Simulation summary

| compound | symmetry | method | permittivity at 633 nm (ε1) | permittivity at 633 nm (ε2) |
|---|---|---|---|---|
| tetragonal MgNi2PdN | P4/mmm | r²SCAN | -1.5 | 15 |